With PBEsol, we obtain for Au2SiSe3 (space group Cc, #9) a unit cell volume (24 atoms) of 551.1 Å³.
Calculations on C17H14O8 (space group P-1) with r2SCAN+rVV10 yield a unit cell volume (Z = 2) of 705.1 Å³ and a volume per atom of 9.040 Å³.
Calculations on Cd2ZnS2Se (space group Cm) with PET-MAD-S 1.6 (machine-learned potential) yield a unit cell volume of 291.6 Å³ and a number of atoms in the cell of 12.
Calculations on Cs2RbTlPd2S4 (space group Cm, #8) with PBEsol yield a volume of the conventional unit cell of 536.9 Å³, a number of formula units Z of 2 and a volume per atom of 26.85 Å³.